{"formula": "TiMo5Si2", "sg": "P-4m2", "xc": "r2SCAN", "Ti-3d N(E_F) per eV per Ti atom": 0.43, "Mo-4d N(E_F) per eV per Mo atom": 0.52, "Si-3p N(E_F) per eV per Si atom": 0.11}
{"formula": "AgAu3Sn", "sg": "Cmcm", "xc": "r2SCAN", "Ag-4d N(E_F) per eV per Ag atom": 0.049, "Au-5d N(E_F) per eV per Au atom": 0.071, "Sn-5s N(E_F) per eV per Sn atom": 0.11, "Sn-5p N(E_F) per eV per Sn atom": 0.34}
{"formula": "CoNi2Cu2", "sg": "P-3m1", "xc": "r2SCAN", "Co-3d N(E_F) per eV per Co atom": 1.04, "Ni-3d N(E_F) per eV per Ni atom": 0.89, "Cu-3d N(E_F) per eV per Cu atom": 0.12}
{"formula": "Sc2Zr3Al3", "sg": "Pm", "xc": "r2SCAN", "Sc-3d N(E_F) per eV per Sc atom": 0.70, "Zr-4d N(E_F) per eV per Zr atom": 0.78, "Al-3p N(E_F) per eV per Al atom": 0.24}
{"formula": "Nb3Ru2Ir", "sg": "Cmmm", "xc": "r2SCAN", "Nb-4d N(E_F) per eV per Nb atom": 1.25, "Ru-4d N(E_F) per eV per Ru atom": 0.87, "Ir-5d N(E_F) per eV per Ir atom": 0.65}
{"formula": "ScZrAl2", "sg": "Cmmm", "xc": "r2SCAN", "Sc-3d N(E_F) per eV per Sc atom": 0.84, "Zr-4d N(E_F) per eV per Zr atom": 0.93, "Al-3p N(E_F) per eV per Al atom": 0.27}
{"formula": "KInH", "sg": "R-3m", "xc": "r2SCAN+rVV10", "In-5s N(E_F) per eV per In atom": 0.001, "In-5p N(E_F) per eV per In atom": 0.035, "H-1s N(E_F) per eV per H atom": 0.00}
{"formula": "Pd5ZnAl6", "sg": "P2/m", "xc": "r2SCAN", "Pd-4d N(E_F) per eV per Pd atom": 0.16, "Zn-3d N(E_F) per eV per Zn atom": 0.010, "Al-3p N(E_F) per eV per Al atom": 0.26}
{"formula": "Ni12AgSb3", "sg": "P4/mmm", "xc": "r2SCAN", "Ni-3d N(E_F) per eV per Ni atom": 0.55, "Ag-4d N(E_F) per eV per Ag atom": 0.10, "Sb-5s N(E_F) per eV per Sb atom": 0.022, "Sb-5p N(E_F) per eV per Sb atom": 0.21}
{"formula": "W3Mo2Cr", "sg": "Cmmm", "xc": "r2SCAN", "W-5d N(E_F) per eV per W atom": 0.25, "Mo-4d N(E_F) per eV per Mo atom": 0.47, "Cr-3d N(E_F) per eV per Cr atom": 0.72}
{"formula": "BaPdCu2Ga4", "sg": "R-3m", "xc": "r2SCAN", "Ba-5d N(E_F) per eV per Ba atom": 0.46, "Pd-4d N(E_F) per eV per Pd atom": 0.24, "Cu-3d N(E_F) per eV per Cu atom": 0.098, "Ga-4s N(E_F) per eV per Ga atom": 0.046, "Ga-4p N(E_F) per eV per Ga atom": 0.37}
{"formula": "TiVW2", "sg": "F-43m", "xc": "r2SCAN", "Ti-3d N(E_F) per eV per Ti atom": 0.78, "V-3d N(E_F) per eV per V atom": 0.86, "W-5d N(E_F) per eV per W atom": 0.42}
{"formula": "V5Mo4Re", "sg": "P4/mmm", "xc": "r2SCAN", "V-3d N(E_F) per eV per V atom": 0.48, "Mo-4d N(E_F) per eV per Mo atom": 0.40, "Re-5d N(E_F) per eV per Re atom": 0.24}
{"formula": "CaPtSi2", "sg": "Cmcm", "xc": "r2SCAN", "Ca-3d N(E_F) per eV per Ca atom": 0.30, "Pt-5d N(E_F) per eV per Pt atom": 0.26, "Si-3p N(E_F) per eV per Si atom": 0.33}
{"formula": "Ti6PdZn", "sg": "Pm-3", "xc": "r2SCAN", "Ti-3d N(E_F) per eV per Ti atom": 1.15, "Pd-4d N(E_F) per eV per Pd atom": 0.20, "Zn-3d N(E_F) per eV per Zn atom": 0.030}
{"formula": "Sc2Ru5ZnSi2", "sg": "P4/mbm", "xc": "r2SCAN", "Sc-3d N(E_F) per eV per Sc atom": 0.33, "Ru-4d N(E_F) per eV per Ru atom": 0.81, "Zn-3d N(E_F) per eV per Zn atom": 0.037, "Si-3p N(E_F) per eV per Si atom": 0.12}
{"formula": "Mg2NbPt3Bi3", "sg": "Cc", "xc": "r2SCAN", "Nb-4d N(E_F) per eV per Nb atom": 0.26, "Pt-5d N(E_F) per eV per Pt atom": 0.027, "Bi-6s N(E_F) per eV per Bi atom": 0.011, "Bi-6p N(E_F) per eV per Bi atom": 0.028}
{"formula": "La3YBi2", "sg": "P-4m2", "xc": "r2SCAN+rVV10", "La-5d N(E_F) per eV per La atom": 0.92, "La-4f N(E_F) per eV per La atom": 0.078, "Y-4d N(E_F) per eV per Y atom": 0.90, "Bi-6s N(E_F) per eV per Bi atom": 0.009, "Bi-6p N(E_F) per eV per Bi atom": 0.13}
{"formula": "4H-copper", "xc": "r2SCAN", "Cu-3d N(E_F) per eV per Cu atom": 0.099}
{"formula": "CrPd3Au12", "sg": "P4/mmm", "xc": "r2SCAN", "Cr-3d N(E_F) per eV per Cr atom": 0.40, "Pd-4d N(E_F) per eV per Pd atom": 0.23, "Au-5d N(E_F) per eV per Au atom": 0.14}
{"formula": "BaSr7MnFe7O24", "sg": "R3m", "xc": "r2SCAN+U", "Ba-5d N(E_F) per eV per Ba atom": 0.004, "Sr-4d N(E_F) per eV per Sr atom": 0.004, "Mn-3d N(E_F) per eV per Mn atom": 0.056, "Fe-3d N(E_F) per eV per Fe atom": 0.096, "O-2p N(E_F) per eV per O atom": 0.19}
{"formula": "Pt3Cu2Zn", "sg": "P-3m1", "xc": "r2SCAN", "Pt-5d N(E_F) per eV per Pt atom": 0.30, "Cu-3d N(E_F) per eV per Cu atom": 0.20, "Zn-3d N(E_F) per eV per Zn atom": 0.006}
{"formula": "Mg2CuAu3", "sg": "Cmmm", "xc": "r2SCAN", "Cu-3d N(E_F) per eV per Cu atom": 0.091, "Au-5d N(E_F) per eV per Au atom": 0.054}
{"formula": "VNi6Pt2", "sg": "C2/m", "xc": "r2SCAN", "V-3d N(E_F) per eV per V atom": 0.97, "Ni-3d N(E_F) per eV per Ni atom": 0.93, "Pt-5d N(E_F) per eV per Pt atom": 0.38}
{"formula": "Mg3CuGe2", "sg": "Pnma", "xc": "r2SCAN", "Cu-3d N(E_F) per eV per Cu atom": 0.12, "Ge-4s N(E_F) per eV per Ge atom": 0.026, "Ge-4p N(E_F) per eV per Ge atom": 0.72}
{"formula": "Pd6Sn2As", "sg": "P-62m", "xc": "r2SCAN", "Pd-4d N(E_F) per eV per Pd atom": 0.12, "Sn-5s N(E_F) per eV per Sn atom": 0.045, "Sn-5p N(E_F) per eV per Sn atom": 0.26, "As-4s N(E_F) per eV per As atom": 0.056, "As-4p N(E_F) per eV per As atom": 0.23}
{"formula": "SmCoSi", "sg": "P4/nmm", "xc": "r2SCAN", "Sm-5d N(E_F) per eV per Sm atom": 0.43, "Co-3d N(E_F) per eV per Co atom": 0.34, "Si-3p N(E_F) per eV per Si atom": 0.20}
{"formula": "Y6Ga2S", "sg": "P2_1/c", "xc": "r2SCAN", "Y-4d N(E_F) per eV per Y atom": 0.53, "Ga-4s N(E_F) per eV per Ga atom": 0.010, "Ga-4p N(E_F) per eV per Ga atom": 0.18, "S-3p N(E_F) per eV per S atom": 0.029}
{"formula": "Ca4Ru", "sg": "Ibam", "xc": "r2SCAN+rVV10", "Ca-3d N(E_F) per eV per Ca atom": 0.50, "Ru-4d N(E_F) per eV per Ru atom": 0.66}
{"formula": "La3IrGa3Si2", "sg": "P-62m", "xc": "r2SCAN", "La-5d N(E_F) per eV per La atom": 0.43, "La-4f N(E_F) per eV per La atom": 0.047, "Ir-5d N(E_F) per eV per Ir atom": 0.17, "Ga-4s N(E_F) per eV per Ga atom": 0.010, "Ga-4p N(E_F) per eV per Ga atom": 0.15, "Si-3p N(E_F) per eV per Si atom": 0.076}
{"formula": "Ba8Zn2Ga", "sg": "C2/m", "xc": "r2SCAN", "Ba-5d N(E_F) per eV per Ba atom": 0.90, "Zn-3d N(E_F) per eV per Zn atom": 0.004, "Ga-4s N(E_F) per eV per Ga atom": 0.024, "Ga-4p N(E_F) per eV per Ga atom": 0.84}
{"formula": "Ba3Au9Sn2", "sg": "Immm", "xc": "r2SCAN", "Ba-5d N(E_F) per eV per Ba atom": 0.34, "Au-5d N(E_F) per eV per Au atom": 0.059, "Sn-5s N(E_F) per eV per Sn atom": 0.064, "Sn-5p N(E_F) per eV per Sn atom": 0.58}